DFT results

r²SCAN predicts that Au$_3$Al in R$\bar{3}$m has a density of electronic states g(E) within roughly 0.2 eV on either side of the Fermi level of 0.252 states/eV per atom, a direction-averaged ω$_p$ of 5.788 eV, an in-plane Drude plasma frequency of 5.977 eV, a Drude plasma energy ħω_p along the c axis of 5.391 eV, a direction-averaged ρλ of 14.96 10⁻¹⁶ Ω m² and an in-plane ρ$_0$ × λ (⊥ c) of 13.36 10⁻¹⁶ Ω m².
HSE gives CaRh$_2$GaSi in I4mm (at 5 GPa) a density of electronic states g(E) within roughly 0.2 eV on either side of the Fermi level of 0.319 states/eV per atom.
SG4 gives B2 PdAl in Pm-3m (+2.4% biaxial strain in the (001) plane) a density of electronic states g(E) within roughly 0.2 eV on either side of the Fermi level of 0.328 states/eV per atom and a ⟨v$_F$⟩ of 10.09 10⁵ m/s.
GGA-PBEsol gives SrCaCu2Al6 in Amm2 a density of electronic states g(E) within roughly 0.2 eV on either side of the Fermi level of 0.370 states/eV per atom.
r²SCAN gives HfTaV$_2$O$_6$ in R3 (at 20 GPa) a density of electronic states g(E) within roughly 0.2 eV on either side of the Fermi level of 0.303 states/eV per atom, a spin polarisation of the electronic states near the Fermi level of 94.39 % and a highest spin moment of any atom of 2.277 μ_B.
r2SCAN+SOC predicts that Cu$_3$Sn(100) surface in I4/mmm (film thickness 5.7 Å) (remark: doubtful) has a density of electronic states g(E) within roughly 0.2 eV on either side of the Fermi level of 0.405 states/eV per atom.
LDA gives Rh$_3$Au in Cmmm (cell parameters taken from Pt$_3$Au) a density of electronic states g(E) within roughly 0.2 eV on either side of the Fermi level of 1.844 states/eV per atom and a ⟨v$_F$⟩ of 2.897 10⁵ m/s.
GGA-PBEsol predicts that Nb$_2$GaP in R$\bar{3}$m (cell parameters taken from Zr$_2$GaP) has a density of electronic states g(E) within roughly 0.2 eV on either side of the Fermi level of 0.675 states/eV per atom, a ⟨v$_F$⟩ of 3.681 10⁵ m/s, a direction-averaged ω$_p$ of 4.129 eV, an in-plane Drude plasma frequency of 4.078 eV, a Drude plasma energy ħω_p along the c axis of 4.229 eV and a direction-averaged ρλ of 11.74 10⁻¹⁶ Ω m².
r2SCAN+rVV10 predicts that Ni$_2$ZrGe$_2$(100) surface in P4/nmm (film thickness 5.7 Å) has a density of electronic states g(E) within roughly 0.2 eV on either side of the Fermi level of 0.706 states/eV per atom.
MS-PBEl predicts that BaSrMg in Imma (cell parameters taken from BaCaMg) has a density of electronic states g(E) within roughly 0.2 eV on either side of the Fermi level of 1.367 states/eV per atom.
SCAN predicts that Hf4BP3 in Pm-3m has a density of electronic states g(E) within roughly 0.2 eV on either side of the Fermi level of 0.332 states/eV per atom.
HSE predicts that PbGeAs$_2$ in P$\bar{4}$m2 has a density of electronic states g(E) within roughly 0.2 eV on either side of the Fermi level of 0.299 states/eV per atom and a ⟨v$_F$⟩ of 7.135 10⁵ m/s.
optB88-vdW predicts that Cd$_5$Ag in P4/mmm has a density of electronic states g(E) within roughly 0.2 eV on either side of the Fermi level of 0.384 states/eV per atom.
WC predicts that CrSi in P2$_1$/c (-3% uniaxial deformation along [100]) has a density of electronic states g(E) within roughly 0.2 eV on either side of the Fermi level of 0.628 states/eV per atom.
GGA-PBEsol gives LaScNi$_2$Sn$_2$ in P$\bar{3}$m1 ([11$\bar{2}$0]–[0001] shear strain: +2.25%) a density of electronic states g(E) within roughly 0.2 eV on either side of the Fermi level of 0.493 states/eV per atom, an E(ε) − E(0) of 1.583 meV atom⁻¹ and a shearing stress of 1.112 GPa.
BEEF-vdW predicts that Ba$_2$NbO$_4$ in I4/mmm has a density of electronic states g(E) within roughly 0.2 eV on either side of the Fermi level of 0.446 states/eV per atom.
HSE gives PtGe$_2$ in Pnnm a density of electronic states g(E) within roughly 0.2 eV on either side of the Fermi level of 0.285 states/eV per atom.
HSE predicts that AgSeF$_6$ in Fm$\bar{3}$m has a density of electronic states g(E) within roughly 0.2 eV on either side of the Fermi level of 0.177 states/eV per atom, a modulus of rigidity (Hill average) of 8.40 GPa, a modulus of elasticity (Hill average) of 23.02 GPa, an elastic stiffness c11 of 61.93 GPa, an elastic stiffness c12 of 13.40 GPa and an elastic stiffness c44 of 3.34 GPa.
BEEF-vdW gives MoSi2-type Ti$_2$Pd ([100]–[001] shear strain: +0.75%) a density of electronic states g(E) within roughly 0.2 eV on either side of the Fermi level of 0.695 states/eV per atom, a ⟨v$_F$⟩ of 3.838 10⁵ m/s, an E(ε) − E(0) of 0.229 meV atom⁻¹ and a shearing stress of 0.625 GPa.
GGA-PBEsol predicts that TiFe$_4$Zn in F$\bar{4}$3m (+1.6% (110) biaxial strain, out-of-plane dimension fixed) (remark: doubtful) has a density of electronic states g(E) within roughly 0.2 eV on either side of the Fermi level of 0.632 states/eV per atom, a spin polarisation of the electronic states near the Fermi level of 7.67 %, a highest spin moment of any atom of 1.648 μ_B, an E(ε) − E(0) of 7.560 meV atom⁻¹ and an average in-plane normal stress (+ tensile, − compressive) of 6.731 GPa.
rVV10 predicts that FeGa$_2$O$_4$ in P$\bar{3}$m1 has a density of electronic states g(E) within roughly 0.2 eV on either side of the Fermi level of 0.345 states/eV per atom, a spin polarisation of the electronic states near the Fermi level of -86.62 %, a modulus of rigidity (Hill average) of 42.80 GPa, a modulus of elasticity (Hill average) of 112.0 GPa, an elastic stiffness c11 of 216.2 GPa and an elastic stiffness c12 of 98.91 GPa.
r2SCAN+rVV10 predicts that Fe$_2$Ni$_2$Al in R$\bar{3}$m has a density of electronic states g(E) within roughly 0.2 eV on either side of the Fermi level of 0.793 states/eV per atom, a spin polarisation of the electronic states near the Fermi level of -61.71 % and a highest spin moment of any atom of 2.837 μ_B.
OFR2 predicts that Nb$_6$CuAsP in P$\bar{6}$ has a density of electronic states g(E) within roughly 0.2 eV on either side of the Fermi level of 0.893 states/eV per atom.
GGA-PBEsol gives SrCu in R-3m (+1.5% biaxial strain in the (0001) plane) a density of electronic states g(E) within roughly 0.2 eV on either side of the Fermi level of 0.569 states/eV per atom, a ⟨v$_F$⟩ of 4.801 10⁵ m/s, an E(ε) − E(0) of 2.467 meV atom⁻¹ and an average in-plane normal stress (+ tensile, − compressive) of 1.013 GPa.